First-principles data

Compound  Space group  Functional  Bulk elastic modulus [GPa]
Ca2Hg5In  Pmmn  r2SCAN+rVV10  49
LiMg(SO4)F  P-1  r2SCAN meta-GGA  64